Computed values

compound	symmetry	method	result
SiGe$_{3}$O$_{8}$	C2/m	PET-OMAD-S+D3(BJ) (machine-learned potential)	unit-cell volume (24 atoms) 213.4 Å³
HfVAsP	Imm2	PBE	unit-cell volume (8 atoms) 135.1 Å³
CoRu$_{7}$	P$\bar{6}$m2	r²SCAN	unit-cell volume (Z = 1) 105.4 Å³
Ba2HgP2	Cmc21	r²SCAN	unit-cell volume 621.3 Å³; number of formula units Z 4; volume per atom 31.06 Å³
dicalcium ruthenate (Ca$_{2}$RuO$_{4}$)	I4/mmm	MACE-MPA-0 (machine-learned potential)	unit-cell volume (14 atoms) 180.0 Å³
Ir$_{2}$Ni	P$\bar{3}$m1	r²SCAN	unit-cell volume (Z = 1) 39.64 Å³
LiB$_{28}$N$_{28}$	P$\bar{1}$	r²SCAN+D4	unit-cell volume (Z = 1) 498.8 Å³; volume per atom 8.750 Å³
Ru	Fm-3m	PBE	unit-cell volume (4 atoms) 55.28 Å³
YNi4Ga	Cmmm	GAM	unit-cell volume (12 atoms) 173.8 Å³
LaIr$_{2}$Ga$_{2}$	I4/mmm	r²SCAN	unit-cell volume (10 atoms) 188.3 Å³
Li$_{6}$Ni$_{5}$O$_{5}$F$_{6}$	I4/mmm	r²SCAN+U	unit-cell volume 383.7 Å³; number of formula units Z 2
Mg$_{3}$Au	P6$_{3}$/mmc	MACE-MPA-0 (machine-learned potential)	unit-cell volume (8 atoms) 163.4 Å³; volume per atom 20.43 Å³
NbZrO$_{4}$	P4/mmm	PBEsol	unit-cell volume 62.74 Å³; number of atoms in the cell 6; volume per atom 10.46 Å³
ScInAl	P-6m2	r²SCAN	unit-cell volume 60.98 Å³; number of formula units Z 1
Hg$_{2}$CrO$_{5}$	C2/m	r²SCAN+U	unit-cell volume 535.0 Å³; number of formula units Z 4
MgPt$_{5}$Au$_{2}$	I4/mmm	r²SCAN	unit-cell volume 252.3 Å³; number of atoms in the cell 16
YAlI	P$\bar{3}$m1	r²SCAN+rVV10	unit-cell volume (6 atoms) 179.2 Å³
Rb$_{3}$Ta$_{5}$O$_{14}$	P$\bar{6}$2m	r²SCAN	unit-cell volume 326.5 Å³; number of formula units Z 1; volume per atom 14.84 Å³
lithium orthoantimonate (Li$_{3}$SbO$_{4}$)	P2/c	r²SCAN	unit-cell volume (16 atoms) 150.2 Å³
K$_{3}$AsO$_{4}$	Pnma	r²SCAN	unit-cell volume (32 atoms) 577.9 Å³
Y3RhGa3Si2	P-62m	r²SCAN	unit-cell volume 171.7 Å³; number of atoms in the cell 9
W$_{2}$Sn$_{2}$Te$_{5}$Se$_{3}$	Pm	optB88-vdW	unit-cell volume 356.8 Å³; number of formula units Z 1
Ru$_{2}$PtCu$_{2}$Al$_{3}$	Cmm2	r²SCAN	unit-cell volume 216.0 Å³; number of formula units Z 2
InLaS$_{2}$	R$\bar{3}$m	AM05	unit-cell volume (hexagonal axes, Z = 3) 323.4 Å³
BaBiAuTe$_{3}$	P2$_{1}$/m	r²SCAN+rVV10	unit-cell volume (Z = 2) 406.3 Å³; volume per atom 33.86 Å³
CuPtCrO$_{6}$	C2/c	r²SCAN+U	unit-cell volume 367.2 Å³; number of formula units Z 4
Hf3TaC4	Pm-3m	TPSS	unit-cell volume 96.73 Å³; number of formula units Z 1
GaAl$_{4}$As$_{5}$	Imm2	PET-MAD-S 1.6 (machine-learned potential)	unit-cell volume 458.1 Å³; number of atoms in the cell 20
SnSiGe2O8	C2/c	rigid-ion Morse (force field)	unit-cell volume (48 atoms) 466.7 Å³
ScRh6Ga5	Cmmm	r²SCAN+SOC	unit-cell volume (Z = 2) 334.4 Å³
SrSeS	Cc	r²SCAN	unit-cell volume (Z = 4) 331.4 Å³
AgCuPu$_{2}$O$_{8}$	P$\bar{1}$	r²SCAN+U	unit-cell volume (12 atoms) 155.2 Å³